Simulation summary

r2SCAN+rVV10 predicts that hexagonal Te5Ti4 (P63/mmc) has a highest magnetic moment on any atom of 0.78 μB, a magnetisation μ0M of 0.00 T, a magnitude of the spin polarisation P at the Fermi energy of 0.00 % and an energy by which FM order is favored over the best competing order of -5 meV per magnetic atom.